DFT-r2SCAN run on Ti2Au6Al (space group P42/mnm, tetragonal) finished: ⟨V_Bader⟩(Ti) = 9.9 Å3, ⟨V_Bader⟩(Au) = 20.9 Å3, ⟨V_Bader⟩(Al) = 5.8 Å3
DFT-r2SCAN run on Sc8MgC4 (space group C2/m, monoclinic) finished: ⟨V_Bader⟩(Sc) = 13.6 Å3, ⟨V_Bader⟩(Mg) = 40.6 Å3, ⟨V_Bader⟩(C) = 20.2 Å3
DFT-r2SCAN run on Sc3Te (space group P21/m, monoclinic) finished: ⟨V_Bader⟩(Sc) = 20.0 Å3, ⟨V_Bader⟩(Te) = 37.5 Å3
r2SCAN+U+rVV10 run on AgFe2Br6Cl2 (space group P-1, triclinic) finished: ⟨V_Bader⟩(Ag) = 17.9 Å3, ⟨V_Bader⟩(Fe) = 12.3 Å3, ⟨V_Bader⟩(Br) = 35.2 Å3, ⟨V_Bader⟩(Cl) = 34.3 Å3
r2SCAN+U+rVV10 run on Cs2RbNiBr6 (space group P-3m1, trigonal) finished: ⟨V_Bader⟩(Cs) = 37.0 Å3, ⟨V_Bader⟩(Rb) = 28.1 Å3, ⟨V_Bader⟩(Ni) = 11.0 Å3, ⟨V_Bader⟩(Br) = 36.9 Å3
r2SCAN+rVV10 run on AgSbP2S6 (space group P-1, triclinic) finished: ⟨V_Bader⟩(Ag) = 20.6 Å3, ⟨V_Bader⟩(Sb) = 21.6 Å3, ⟨V_Bader⟩(P) = 10.8 Å3, ⟨V_Bader⟩(S) = 26.4 Å3
DFT-r2SCAN run on Ca2InRh3O8 (space group R3m) finished: ⟨V_Bader⟩(Ca) = 11.9 Å3, ⟨V_Bader⟩(In) = 16.2 Å3, ⟨V_Bader⟩(Rh) = 12.6 Å3, ⟨V_Bader⟩(O) = 12.6 Å3
DFT-r2SCAN run on RbAu2F7 (space group C2/c, monoclinic) finished: ⟨V_Bader⟩(Rb) = 27.0 Å3, ⟨V_Bader⟩(Au) = 17.9 Å3, ⟨V_Bader⟩(F) = 15.6 Å3
DFT-r2SCAN run on NiPd2Al3 (space group P4/mmm) finished: ⟨V_Bader⟩(Ni) = 18.1 Å3, ⟨V_Bader⟩(Pd) = 21.4 Å3, ⟨V_Bader⟩(Al) = 6.5 Å3
DFT-r2SCAN run on Ba3AlSn3 (space group C2/m, monoclinic) finished: ⟨V_Bader⟩(Ba) = 31.9 Å3, ⟨V_Bader⟩(Al) = 21.7 Å3, ⟨V_Bader⟩(Sn) = 44.9 Å3
DFT-r2SCAN run on SrGa5 (space group I4/mmm) finished: ⟨V_Bader⟩(Sr) = 19.1 Å3, ⟨V_Bader⟩(Ga) = 21.4 Å3
DFT-r2SCAN run on ordered ScGa1.5Al1.5 (space group Pmmm, orthorhombic) finished: ⟨V_Bader⟩(Sc) = 11.3 Å3, ⟨V_Bader⟩(Ga) = 20.8 Å3, ⟨V_Bader⟩(Al) = 16.4 Å3
r2SCAN+rVV10 run on C16H18Se2 (space group P-1) finished: ⟨V_Bader⟩(C) = 10.4 Å3, ⟨V_Bader⟩(H) = 6.6 Å3, ⟨V_Bader⟩(Se) = 30.2 Å3
DFT-r2SCAN run on YScPd (space group Pnma, orthorhombic) finished: ⟨V_Bader⟩(Y) = 18.2 Å3, ⟨V_Bader⟩(Sc) = 13.3 Å3, ⟨V_Bader⟩(Pd) = 37.2 Å3
r2SCAN+rVV10 run on Rb2TiCl5F (space group I4mm) finished: ⟨V_Bader⟩(Rb) = 27.0 Å3, ⟨V_Bader⟩(Ti) = 7.8 Å3, ⟨V_Bader⟩(Cl) = 30.1 Å3, ⟨V_Bader⟩(F) = 18.5 Å3
DFT-r2SCAN run on La8MgGa2 (space group Immm, orthorhombic) finished: ⟨V_Bader⟩(La) = 31.7 Å3, ⟨V_Bader⟩(Mg) = 29.7 Å3, ⟨V_Bader⟩(Ga) = 32.1 Å3